Mo$_{3}$TiSr$_{4}$O$_{12}$ in P2/m, no. 10 by r2SCAN+U → m$_{h}$* along [10−1] 2.6 m₀, m$_{h}$* along b 2.6 m₀, m$_{h}$* along [101] 17 m₀
U$_{2}$CeTl$_{3}$Se$_{6}$ in C2/m, no. 12 by r2SCAN+rVV10 → m$_{h}$* along a 1.5 m₀, m$_{h}$* along b 3.5 m₀